DFT results

Ag1 Au1 La1 Li1 (R3m, No. 160) by PBEsol → lowest optical phonon at the zone centre (negative if imaginary) 60.48 cm⁻¹, resistivity from phonons at 300 K (in the basal plane) 127.3 μΩ cm, resistivity from phonons at 300 K (along c) 212.2 μΩ cm, electron-phonon coupling constant λ 1.030, electrons' mean free path at 300 K 1.531 nm
B6 Cr1 O18 Sc1 Sr6 (R-3, No. 148), at 300 kelvin by r²SCAN+U → median free path (heat carriers) 25 nm, median speed (heat carriers) 3.3 km/s, median lifetime (heat carriers) 7.2 ps
Fe1 K1 Mn2 O6 (C2/m, No. 12), temperature: 300 by HSE06 → share of the heat-carrying phonons' scattering that is by four-phonon collisions at 300 K by the Boltzmann equation in HSE06 13.6 %, free path beyond which half of the heat is carried at 300 K by the Boltzmann equation in HSE06 21.0 nm
Co5 P2 Sc1 (Immm, No. 71) by r2SCAN → mean Bader basin volume (Sc) 10.4 Å³, mean Bader basin volume (Co) 11.4 Å³, mean Bader basin volume (P) 14.0 Å³